Calculations on Li₂Lu₂Cu₂P₃ [P3̄m1, No. 164] with a learned potential, harmonic, at constant volume, on a structure that the potential relaxed and DFT didn't yield a harmonic phonon heat capacity at 298 K calculated with a machine-learned potential of 197.1 J/(mol K).